## SrNiC (C2/m)
r²SCAN results
density: 5.16 g/cm3
formation energy with respect to competing phases: 217 meV per atom
atomization energy per atom: 4.63 eV atom⁻¹
DOS(E$_{F}$): 0.30 per eV per atom

## platinum sesquisulfide (Cmmm)
r2SCAN+D4 results
density: 8.82 g/cm3
formation energy with respect to competing phases: 192 meV per atom
DOS(E$_{F}$): 0.32 per eV per atom

## TiTa$_{2}$AgZnSn$_{2}$Ge (P4)
r²SCAN results
density: 10.05 g/cm3
formation energy with respect to competing phases: 109 meV per atom
atomization energy per atom: 4.57 eV atom⁻¹
DOS(E$_{F}$): 0.40 per eV per atom

## amorphous Sn63In21Ga16 oxide
r2SCAN+rVV10 results
remark: a learned potential made the glass
density: 6.571 g/cm3
E-modulus: 126.758 GPa
average cation coordination number: 5.791
bond length (mean): 2.069 Å
formation energy: -1.792 eV atom⁻¹

## HfAl$_{3}$C$_{3}$ (P6$_{3}$/mmc)
r²SCAN results
density: 6.10 g/cm3
formation energy with respect to competing phases: 46 meV per atom
atomization energy per atom: 6.14 eV atom⁻¹
DOS(E$_{F}$): 0.12 per eV per atom

## amorphous Sb48Ge17Te35
r2SCAN+rVV10 results
remark: a learned potential made the glass
density: 5.93 g/cm3

## Hg$_{4}$SSe$_{2}$Te (P$\bar{4}$m2)
r²SCAN results
density: 7.739 g/cm3
average nearest-neighbor distance: 2.667 Å
lattice constant a: 4.414 Å
length of lattice vector c: 12.33 Å
average of the 4 shortest interatomic distances from the Hg site: 2.694 Å

## Sn$_{7}$GeO$_{16}$ (Immm)
HSE results
density: 6.88 g/cm3
formation energy with respect to competing phases: 20 meV per atom

## osmium hexafluoride (R$\bar{3}$)
r2SCAN+D3(BJ) results
density: 5.317 g/cm3
average nearest-neighbor distance: 1.840 Å
lattice constant a: 4.929 Å
length of lattice vector c: 13.55 Å
average of the 6 shortest interatomic distances from the Os site: 1.840 Å
measured: OsF6 (phase not stated): density = 4.1 g/cm³ (cubic)

## Ta8Mn7In5 (Pmmm)
r²SCAN results
density: 11.70 g/cm3
formation energy with respect to competing phases: 31 meV per atom
DOS(E$_{F}$): 0.31 per eV per atom

## hafnium triselenide (Cmcm)
r2SCAN+rVV10 results
remark: elastically unstable
density: 7.18 g/cm3

## SnW$_{2}$S$_{8}$ (P$\bar{3}$m1)
r2SCAN+D3(BJ) results
density: 4.314 g/cm3
average nearest-neighbor distance: 2.215 Å
lattice constant a: 7.107 Å
length of lattice vector c: 6.538 Å
average of the 6 shortest interatomic distances from the Sn site: 2.580 Å

## Y$_{3}$CdN (P4/mmm)
r²SCAN results
density: 5.833 g/cm3
average nearest-neighbor distance: 2.570 Å
lattice constant a: 3.590 Å
length of lattice vector c: 8.684 Å
mean nearest-neighbour (NN) distance of cadmium for a coordination number of 8: 3.218 Å

## Rb3SmSb2 (Pccm)
r2SCAN+rVV10 results
density: 3.86 g/cm3
formation energy with respect to competing phases: 41 meV per atom

## amorphous Zr70Y30
r²SCAN results
remark: a learned potential made the glass
density: 5.786 g/cm3
mean coordination number ⟨r⟩: 12.047
bond length (mean): 3.313 Å
formation energy: 0.165 eV atom⁻¹

## BiCoTe (P2$_{1}$3)
r2SCAN+rVV10 results
density: 10.26 g/cm3
formation energy with respect to competing phases: 116 meV per atom
atomization energy per atom: 3.38 eV atom⁻¹